Computed values

Task: estimate the r2SCAN result for FePd4ZnGa2 in P4/mmm.
Answer: free-carrier plasma frequency 4.84 eV, root-mean-square Fermi velocity 5.70 ×10⁵ m/s, electrical resistivity times electron MFP 13.2 ×10⁻¹⁶ Ω m², ħω_p,min 3.21 eV, largest principal plasma frequency 5.48 eV and ρ0λ along the best axis 10.9 ×10⁻¹⁶ Ω m²

Task: estimate the r2SCAN result for VMn6Ga3 in P2_1/m.
Answer: free-carrier plasma frequency 2.58 eV, root-mean-square Fermi velocity 2.68 ×10⁵ m/s, electrical resistivity times electron MFP 25.2 ×10⁻¹⁶ Ω m², ħω_p,min 1.95 eV, largest principal plasma frequency 2.98 eV and ρ0λ along the best axis 18.7 ×10⁻¹⁶ Ω m²

Task: estimate the r2SCAN result for Y4ZrAg5 in P4/mmm.
Answer: free-carrier plasma frequency 4.26 eV, root-mean-square Fermi velocity 5.38 ×10⁵ m/s, electrical resistivity times electron MFP 15.2 ×10⁻¹⁶ Ω m², ħω_p,min 3.45 eV, largest principal plasma frequency 4.61 eV and ρ0λ along the best axis 13.1 ×10⁻¹⁶ Ω m²

Q: What does r2SCAN give for CaPdZn in C2/m?
A: The free-carrier plasma frequency is 4.83 eV, the root-mean-square Fermi velocity is 6.80 ×10⁵ m/s, the electrical resistivity times electron MFP is 15.0 ×10⁻¹⁶ Ω m², the ħω_p,min is 4.10 eV, the largest principal plasma frequency is 5.38 eV and the ρ0λ along the best axis is 12.4 ×10⁻¹⁶ Ω m².